LaAuSn2 (P21/m) | DFT-r2SCAN | shear modulus: 30.9 GPa | Young's modulus: 79.3 GPa | Poisson ratio: 0.28 | density: 8.93 g/cm³ | hydrostatic bulk modulus: 57.5 GPa | universal anisotropy index: 1.4
tetragonal SrCu<sub>2</sub>Sb<sub>2</sub> (P4/nmm) | DFT-r2SCAN | shear modulus: 21 GPa | Young's modulus: 58 GPa
Ta2V2Mo3 (C2/m) | DFT-r2SCAN | shear modulus: 66.4 GPa | Young's modulus: 182 GPa | Poisson ratio: 0.37 | density: 11.4 g/cm³ | hydrostatic bulk modulus: 227 GPa | universal anisotropy index: 0.66
NaPd3Ge2 (Imma) | DFT-r2SCAN | shear modulus: 40.2 GPa | Young's modulus: 107 GPa | Poisson ratio: 0.33 | density: 7.65 g/cm³ | hydrostatic bulk modulus: 97.6 GPa | universal anisotropy index: 0.61
tetragonal CaLaIr<sub>4</sub>Ga<sub>4</sub> (P4/mmm) | DFT-r2SCAN | shear modulus: 54.0 GPa | Young's modulus: 141 GPa | Poisson ratio: 0.31 | density: 11 g/cm³ | hydrostatic bulk modulus: 122 GPa | universal anisotropy index: 0.20
tetragonal LiAgIn<sub>2</sub>Se<sub>4</sub> (I-4) | r2SCAN+rVV10 | shear modulus: 13.6 GPa | Young's modulus: 36.9 GPa | Poisson ratio: 0.36 | density: 5.13 g/cm³ | hydrostatic bulk modulus: 43.1 GPa | universal anisotropy index: 1.1
orthorhombic CuZnPdO<sub>4</sub> (Imma) | DFT-r2SCAN | shear modulus: 52.8 GPa | Young's modulus: 143 GPa | Poisson ratio: 0.36 | density: 6.52 g/cm³ | hydrostatic bulk modulus: 168 GPa | universal anisotropy index: 0.61
orthorhombic Bi<sub>2</sub>GeO<sub>5</sub> (Cmc2<sub>1</sub>) | r2SCAN+rVV10 | shear modulus: 47 GPa | Young's modulus: 117 GPa
orthorhombic La<sub>2</sub>ScZrPt<sub>2</sub> (Ibam) | DFT-r2SCAN | shear modulus: 21.6 GPa | Young's modulus: 59.7 GPa | Poisson ratio: 0.38 | density: 8.77 g/cm³ | hydrostatic bulk modulus: 84.5 GPa | universal anisotropy index: 1.0
monoclinic Ca<sub>3</sub>In<sub>2</sub>Si<sub>4</sub> (C2/m) | DFT-r2SCAN | shear modulus: 25.8 GPa | Young's modulus: 66.4 GPa | Poisson ratio: 0.29 | density: 3.65 g/cm³ | hydrostatic bulk modulus: 49.0 GPa | universal anisotropy index: 1.6
tetragonal Sr<sub>2</sub>PdSn<sub>8</sub> (P4/mmm) | DFT-r2SCAN | shear modulus: 23.7 GPa | Young's modulus: 61.7 GPa | Poisson ratio: 0.30 | density: 6.91 g/cm³ | hydrostatic bulk modulus: 51.6 GPa | universal anisotropy index: 0.06
ScPt7 (Fm-3m) | DFT-r2SCAN | shear modulus: 70.5 GPa | Young's modulus: 193 GPa | Poisson ratio: 0.37 | density: 18.8 g/cm³ | hydrostatic bulk modulus: 242 GPa | universal anisotropy index: 0.28
CsNaS (P4/nmm) | r2SCAN+rVV10 | shear modulus: 12.5 GPa | Young's modulus: 32.1 GPa | Poisson ratio: 0.28 | density: 3.52 g/cm³ | hydrostatic bulk modulus: 24.8 GPa | universal anisotropy index: 0.47
tetragonal ordered ZrTiSb<sub>0.5</sub>As<sub>0.5</sub> (I4mm) | DFT-r2SCAN | shear modulus: 63.3 GPa | Young's modulus: 164 GPa | Poisson ratio: 0.29 | density: 6.87 g/cm³ | hydrostatic bulk modulus: 132 GPa | universal anisotropy index: 0.75
kesterite Ag<sub>2</sub>ZnSiSe<sub>4</sub> | DFT-r2SCAN | shear modulus: 15.9 GPa | Young's modulus: 43.7 GPa | Poisson ratio: 0.37 | density: 5.38 g/cm³ | hydrostatic bulk modulus: 57.0 GPa | universal anisotropy index: 0.51
orthorhombic Ba<sub>2</sub>La<sub>2</sub>O<sub>5</sub> (Pnma) | DFT-r2SCAN | shear modulus: 26.1 GPa | Young's modulus: 69.2 GPa | Poisson ratio: 0.33 | density: 5.63 g/cm³ | hydrostatic bulk modulus: 66.2 GPa | universal anisotropy index: 0.15
tetragonal lutetium oxybromide (P4/nmm) | r2SCAN+rVV10 | shear modulus: 29.7 GPa | Young's modulus: 72.4 GPa | Poisson ratio: 0.22 | density: 7.74 g/cm³ | hydrostatic bulk modulus: 29.8 GPa | universal anisotropy index: 3.8
CaRuN3 (P2/m) | DFT-r2SCAN | shear modulus: 48.6 GPa | Young's modulus: 123 GPa | Poisson ratio: 0.27 | density: 4.79 g/cm³ | hydrostatic bulk modulus: 58.8 GPa | universal anisotropy index: 4.7
orthorhombic YCdTiO<sub>4</sub>F (Pnma) | DFT-r2SCAN | shear modulus: 45 GPa | Young's modulus: 120 GPa
Fe2ScO2(BO3) (Pbam) | r2SCAN+U | shear modulus: 63.8 GPa | Young's modulus: 169 GPa | Poisson ratio: 0.33 | density: 4.34 g/cm³ | hydrostatic bulk modulus: 159 GPa | universal anisotropy index: 0.88
cubic CuMg<sub>31</sub>O<sub>32</sub> (Pm-3m) | DFT-r2SCAN | shear modulus: 110 GPa | Young's modulus: 269 GPa | Poisson ratio: 0.23 | density: 3.71 g/cm³ | hydrostatic bulk modulus: 163 GPa | universal anisotropy index: 0.85
orthorhombic LuMn<sub>2</sub> (Cmcm) | DFT-r2SCAN | shear modulus: 52.4 GPa | Young's modulus: 122 GPa | Poisson ratio: 0.16 | density: 8.63 g/cm³ | hydrostatic bulk modulus: 59.3 GPa | universal anisotropy index: 0.05
tetragonal WPd<sub>6</sub>Zn (P4/mmm) | DFT-r2SCAN | shear modulus: 86.2 GPa | Young's modulus: 226 GPa | Poisson ratio: 0.31 | density: 12.5 g/cm³ | hydrostatic bulk modulus: 199 GPa | universal anisotropy index: 0.40
tetragonal DyPaO<sub>4</sub> (I4<sub>1</sub>/amd) | DFT-r2SCAN | shear modulus: 90 GPa | Young's modulus: 237 GPa